First-principles data

PBEsol gives SnGeN2 in I-42d a cell volume V of 226.9 Å³ and a number of atoms in the cell of 16.
PBE+U predicts that ErGd2Zn9 in R-3m has a cell volume V (hexagonal axes) of 666.7 Å³, a number of atoms in the cell of 36 and a volume per atom of 18.52 Å³.
r2SCAN gives Sr₃Fe₂PbO₉ in P3̄m1, #164 a cell volume V (15 atoms) of 186.8 Å³.
MACE-MPA-0 (machine-learned potential) predicts that SnO₂ in C2/c, #15 has a cell volume V of 407.9 Å³ and a number of formula units Z of 8.
r2SCAN predicts that Mg2CdWN4 in Pmn21 has a cell volume V (Z = 2) of 218.2 Å³.
r2SCAN predicts that LuSbO₃ in R3̄, #148 has a cell volume V (hexagonal axes) of 455.1 Å³ and a number of formula units Z of 6.
r2SCAN predicts that ordered In₀.₇₅Ga₀.₂₅P in Pm, #6 has a cell volume V (8 atoms) of 194.5 Å³.
GFN1-xTB (tight binding) predicts that ordered InP₀.₅As₀.₅ in R3m, #160 has a cell volume V (hexagonal axes, 12 atoms) of 326.9 Å³.
r2SCAN predicts that SrAu₂Ga₂ in P4/nmm, #129 has a cell volume V (10 atoms) of 213.8 Å³ and a volume per atom of 21.38 Å³.
r2SCAN predicts that Li₂Sr₂PuN₄ in C2/m, #12 has a cell volume V of 239.2 Å³ and a number of formula units Z of 2.
PBEsol gives CrNiSe2 in P-3m1 a cell volume V (Z = 1) of 62.18 Å³.
r2SCAN+D4 predicts that ZnSi₂ in P6₃/mmc, #194 has a cell volume V of 138.5 Å³, a number of formula units Z of 2 and a volume per atom of 23.08 Å³.